PdNiSi2 [P21/m] / DFT (PBEsol) / net magnetisation 0.00 μB per formula unit
Sc2Ti3N4 [Immm] / r2SCAN meta-GGA / total spin moment 0.00 μB/formula unit
VTiLa2O6 [P4/mmm] / DFT (PBE) (remark: another spin order may be lower) / total spin moment per formula unit 1.65 μB
Y7CaSi8Te24 [R3] / r2SCAN+rVV10 / net moment 0.00 μB/formula unit